{"compound": "PtRuSc₂", "space_group": "Fm3̄m", "method": "PBEsol", "unit cell volume [Å³]": 261.9, "number of atoms in the cell": 16}